Computed values

compound	symmetry	theory	result
francium potassium tin oxide FrKSnO3	C2/c, No. 15	r²SCAN	mean Bader charge (Fr) 0.85 e; mean Bader charge (K) 0.84 e; mean Bader charge (Sn) 2.37 e; mean Bader charge (O) -1.35 e
Sc4TeSe3	Pmmm	r²SCAN	mean Bader charge (Sc) 1.55 e; mean Bader charge (Te) -1.43 e; mean Bader charge (Se) -1.59 e
hafnium ruthenium telluride Hf8RuTe6	Pmmn, No. 59	r²SCAN	mean Bader charge (Hf) 1.18 e; mean Bader charge (Ru) -2.57 e; mean Bader charge (Te) -1.14 e
intermetallic Y4IrAl	F-43m, No. 216	r²SCAN	mean Bader charge (Y) 1.19 e; mean Bader charge (Ir) -2.94 e; mean Bader charge (Al) -1.64 e
bismuthinite (Bi2S3)	-	r2SCAN+rVV10	mean Bader charge (Bi) 1.36 e; mean Bader charge (S) -0.91 e
K3Fe(PO4)2	P-3m1, No. 164	r2SCAN+U	mean Bader charge (K) 0.87 e; mean Bader charge (Fe) 2.07 e; mean Bader charge (P) 3.86 e; mean Bader charge (O) -1.55 e
Cs2BeI5	Cm	r2SCAN+rVV10	mean Bader charge (Cs) 0.82 e; mean Bader charge (Be) 1.62 e; mean Bader charge (I) -0.65 e
indium aluminum telluride InAlTe3	P21/c, No. 14	r2SCAN+rVV10	mean Bader charge (In) 0.89 e; mean Bader charge (Al) 1.98 e; mean Bader charge (Te) -0.96 e
strontium platinum oxide Sr2Pt7O18	P-1, No. 2	r²SCAN	mean Bader charge (Sr) 1.70 e; mean Bader charge (Pt) 1.74 e; mean Bader charge (O) -0.86 e
intermetallic TiMnIr6	P4/mmm, No. 123	r²SCAN	mean Bader charge (Ti) 1.64 e; mean Bader charge (Mn) 1.03 e; mean Bader charge (Ir) -0.45 e
intermetallic CoAu2Zn8	Immm, No. 71	r²SCAN	mean Bader charge (Co) -0.10 e; mean Bader charge (Au) -0.99 e; mean Bader charge (Zn) 0.26 e
CrPSeS3	C2/m, No. 12	r2SCAN+rVV10	mean Bader charge (Cr) 1.34 e; mean Bader charge (P) 1.29 e; mean Bader charge (Se) -0.37 e; mean Bader charge (S) -0.75 e
intermetallic Mg2Pd3In	P-3m1, No. 164	r²SCAN	mean Bader charge (Mg) 1.60 e; mean Bader charge (Pd) -1.21 e; mean Bader charge (In) 0.43 e
VNi4P2	P42/mnm	r²SCAN	mean Bader charge (V) 1.27 e; mean Bader charge (Ni) -0.01 e; mean Bader charge (P) -0.62 e
strontium zinc oxide SrZn2O3	Immm, No. 71	r²SCAN	mean Bader charge (Sr) 1.60 e; mean Bader charge (Zn) 1.26 e; mean Bader charge (O) -1.38 e
Li2CaAt4	C2/m, No. 12	r2SCAN+rVV10	mean Bader charge (Li) 0.90 e; mean Bader charge (Ca) 1.49 e; mean Bader charge (At) -0.82 e
TiCo5	Cmmm	r²SCAN	mean Bader charge (Ti) 1.38 e; mean Bader charge (Co) -0.28 e
intermetallic Sr2Ag3In4Ga	P-4m2, No. 115	r²SCAN	mean Bader charge (Sr) 1.41 e; mean Bader charge (Ag) -0.70 e; mean Bader charge (In) -0.10 e; mean Bader charge (Ga) -0.32 e
K2CdAu4S4	Ibam	r²SCAN	mean Bader charge (K) 0.84 e; mean Bader charge (Cd) 0.94 e; mean Bader charge (Au) 0.04 e; mean Bader charge (S) -0.69 e
intermetallic Hf2Zn2Al	P4/mbm, No. 127	r²SCAN	mean Bader charge (Hf) 1.32 e; mean Bader charge (Zn) -1.62 e; mean Bader charge (Al) 0.59 e
intermetallic Gd2Co2Hg	Cmmm, No. 65	r²SCAN	mean Bader charge (Gd) 1.43 e; mean Bader charge (Co) -0.83 e; mean Bader charge (Hg) -1.19 e
LaNbPO	P4/nmm, No. 129	r²SCAN	mean Bader charge (La) 2.00 e; mean Bader charge (Nb) 0.88 e; mean Bader charge (P) -1.54 e; mean Bader charge (O) -1.34 e
La2PS	R-3m, No. 166	r2SCAN+rVV10	mean Bader charge (La) 1.66 e; mean Bader charge (P) -1.83 e; mean Bader charge (S) -1.48 e
Ag5BiTe6	C2/m	r2SCAN+rVV10	mean Bader charge (Ag) 0.19 e; mean Bader charge (Bi) 0.71 e; mean Bader charge (Te) -0.28 e